{"formula": "monoclinic Ba2Sr2AsSbI2", "sg": "P2/m", "xc": "DFT (PBEsol)", "remark": "doubtful", "average ε∞": 6.723, "isotropically averaged refractive index n(λ → ∞)": 2.593}